According to r²SCAN with HSE06 band edges, interstitial Ti in PbTi2O6 (C2/m) (remark: further charges may be stable) has a trap level E_t − E_v (+4/+3) of 2.07 eV, a trap depth E_c − E_t (+4/+3) of 0.15 eV, a trap level E_t − E_v (+3/+2) of 2.14 eV, a trap depth E_c − E_t (+3/+2) of 0.09 eV, a trap level E_t − E_v (+2/+1) of 2.19 eV and a trap depth E_c − E_t (+2/+1) of 0.04 eV. At the DD-RSH-CAM level, O vacancy in Al4TiO8 (C2/m) (site 4i at 0.36 0 0.54) (remark: further charges may be stable) shows a trap level E_t − E_v (+2/+1) of 4.59 eV and a trap depth E_c − E_t (+2/+1) of 1.60 eV. At the HSE06 hybrid DFT level, a N substitutional on P in zinc-blende GaP (F-43m, No. 216) shows a trap level E_t − E_v (0/-1) of 2.25 eV and a trap depth E_c − E_t (0/-1) of 0.02 eV. Experimentally, GaP (F-43m) has a defect level below the conduction band of 0.01 eV (for N, isoelectronic acceptor, N on P site) and a defect level below the conduction band of 0.01 eV (for N, isoelectronic trap (acceptor-like), N on P site). According to HSE06 hybrid DFT, a Te substitutional on Si in melt-quenched amorphous N18.18O45.45Si36.36 (mean of the individual site values) (remark: this method failed its lab check in oxides; a learned potential made the glass; HSE06 spreads holes too much in silica; often metastable) has a trap level E_t − E_v (+2/+1) of -0.26 eV and a trap depth E_c − E_t (+2/+1) of 5.72 eV. At the HSE06 hybrid DFT level, the H interstitial in AgBS2 (R3c, No. 161) shows a trap level E_t − E_v (+1/-1) of 1.21 eV and a trap depth E_c − E_t (+1/-1) of 1.83 eV. At the r²SCAN with HSE06 band edges level, a N substitutional on Se in ZnAlPSe (R3m, No. 160) shows a trap level E_t − E_v (0/-1) of 0.09 eV and a trap depth E_c − E_t (0/-1) of 2.82 eV. At the r²SCAN+rVV10 with HSE06 band edges level, Se on Zn's site in HgZnSe2 (Pna21) shows a trap level E_t − E_v (+2/+1) of 0.27 eV, a trap depth E_c − E_t (+2/+1) of 0.80 eV, a trap level E_t − E_v (+1/0) of 0.35 eV and a trap depth E_c − E_t (+1/0) of 0.72 eV. At the r²SCAN with HSE06 band edges level, a Cl substitutional on O in Li3NbO4 (I-43m, No. 217) (Wyckoff position 24g (0.12, 0.12, 0.64)) shows a trap level E_t − E_v (+1/0) of 4.45 eV and a trap level E_t − E_v (0/-1) of 4.75 eV. At the r2SCAN meta-GGA level, interstitial Cu in amorphous ZnSnO3 (mean over sites) (remark: the same calculation in HSE06 failed its lab check; a learned potential made the glass; only 1 of 6 sites gave a value) shows a trap level E_t − E_v (+1/0) of 2.07 eV, a trap level E_t − E_v (0/-1) of 1.81 eV and a trap level E_t − E_v (+1/-1) of 1.94 eV. According to r²SCAN with HSE06 band edges, a Si interstitial in Ga2SiS (I-42d, No. 122) has a trap level E_t − E_v (+2/+1) of 0.59 eV, a trap depth E_c − E_t (+2/+1) of 1.53 eV, a trap level E_t − E_v (+1/0) of 0.99 eV, a trap depth E_c − E_t (+1/0) of 1.12 eV, a trap level E_t − E_v (0/-1) of 1.39 eV and a trap depth E_c − E_t (0/-1) of 0.73 eV. At the r²SCAN with HSE06 band edges level, Co on Ti's site in Ca2Ti3O8 (C2/m) (site 2a at 0 0 0) (remark: further charges may be stable) shows a trap level E_t − E_v (+1/0) of 1.10 eV, a trap depth E_c − E_t (+1/0) of 3.31 eV, a trap level E_t − E_v (0/-1) of 2.12 eV, a trap depth E_c − E_t (0/-1) of 2.29 eV, a trap level E_t − E_v (-1/-2) of 3.42 eV and a trap depth E_c − E_t (-1/-2) of 1.00 eV. At the r²SCAN+rVV10 with HSE06 band edges level, an O substitutional on Sb in K3Au3Sb2 (R-3m, No. 166) shows a trap level E_t − E_v (+1/0) of 0.97 eV, a trap depth E_c − E_t (+1/0) of 0.42 eV, a trap level E_t − E_v (0/-1) of 1.03 eV and a trap depth E_c − E_t (0/-1) of 0.37 eV. According to r²SCAN with HSE06 band edges, antisite Si on the Be sublattice in BeSiAsP (I212121, No. 24) (remark: further charges may be stable) has a trap level E_t − E_v (+2/+1) of 1.35 eV, a trap depth E_c − E_t (+2/+1) of 0.18 eV, a trap level E_t − E_v (+1/0) of 1.48 eV and a trap depth E_c − E_t (+1/0) of 0.05 eV. According to r²SCAN with HSE06 band edges, an O interstitial in zircon-type ZrSiO4 (remark: further charges may be stable) has a trap level E_t − E_v (+2/+1) of 0.23 eV, a trap depth E_c − E_t (+2/+1) of 6.21 eV, a trap level E_t − E_v (+1/0) of 0.97 eV, a trap depth E_c − E_t (+1/0) of 5.47 eV, a trap level E_t − E_v (0/-2) of 3.08 eV and a trap depth E_c − E_t (0/-2) of 3.37 eV. According to r2SCAN meta-GGA, Y vacancy in cubic Y2O3 (Ia-3) has a trap level E_t − E_v (0/-3) of 0.98 eV. According to HSE06 hybrid DFT, the complex formed by a C substitutional on As and antisite Ga on the As sublattice in zinc-blende GaAs has a trap level E_t − E_v (-2/-3) of 1.08 eV and a trap depth E_c − E_t (-2/-3) of 0.27 eV. At the HSE06 hybrid DFT level, the complex formed by a Zr substitutional on La and a missing La atom in hexagonal La2O3 (remark: the host may rearrange around Zr_La–v_La(+1); the host may rearrange around Zr_La–v_La(0)) shows a trap level E_t − E_v (+1/0) of 0.79 eV and a trap depth E_c − E_t (+1/0) of 4.52 eV. At the HSE06 hybrid DFT level, a missing O atom in La2Hf2O7 pyrochlore (Wyck. 48f, x/a = 0.42, y/b = 0.12, z/c = 0.12) shows a trap level E_t − E_v (+2/+1) of 3.74 eV, a trap depth E_c − E_t (+2/+1) of 2.24 eV, a trap level E_t − E_v (+1/0) of 4.42 eV and a trap depth E_c − E_t (+1/0) of 1.56 eV. According to r²SCAN with HSE06 band edges, a Mo substitutional on vanadium in RbCu2VS4 (Ama2, No. 40) (remark: further charges may be stable) has a trap level E_t − E_v (+1/0) of 1.28 eV and a trap depth E_c − E_t (+1/0) of 0.86 eV. At the r²SCAN with HSE06 band edges level, a Co substitutional on Ga in Ag2GaBO4 (I-4, No. 82) (remark: further charges may be stable) shows a trap level E_t − E_v (+1/0) of 0.94 eV and a trap depth E_c − E_t (+1/0) of 1.14 eV. At the HSE06 hybrid DFT level, the complex formed by a Sc substitutional on Hf and an Y substitutional on Hf in polar orthorhombic HfO2 (Pca21, No. 29) (remark: the host may rearrange around Sc_Hf–Y_Hf(0)) shows a trap level E_t − E_v (0/-2) of 1.02 eV and a trap depth E_c − E_t (0/-2) of 5.07 eV. According to DD-RSH-CAM, a missing S atom in Bi4SnS7 (P-3m1, No. 164) (Wyckoff 2d, x = 1/3, y = 2/3, z = 0.92) (remark: further charges may be stable) has a trap level E_t − E_v (+2/+1) of 0.97 eV, a trap depth E_c − E_t (+2/+1) of 0.00 eV, a trap level E_t − E_v (+1/0) of 0.97 eV and a trap depth E_c − E_t (+1/0) of 0.00 eV. According to HSE06 hybrid DFT, a missing Al atom in Al4SbAs3 (P-43m, No. 215) (remark: further charges may be stable) has a trap level E_t − E_v (+3/+1) of 0.52 eV, a trap depth E_c − E_t (+3/+1) of 0.83 eV, a trap level E_t − E_v (+1/-1) of 0.62 eV, a trap depth E_c − E_t (+1/-1) of 0.74 eV, a trap level E_t − E_v (-1/-2) of 0.95 eV and a trap depth E_c − E_t (-1/-2) of 0.40 eV. According to HSE06 hybrid DFT, a missing O atom in Ca2MgO3 (P-3m1, No. 164) (Wyckoff 2d, x = 1/3, y = 2/3, z = 0.85) (remark: further charges may be stable) has a trap level E_t − E_v (+2/+1) of 2.51 eV, a trap depth E_c − E_t (+2/+1) of 3.22 eV, a trap level E_t − E_v (+1/0) of 3.85 eV and a trap depth E_c − E_t (+1/0) of 1.88 eV.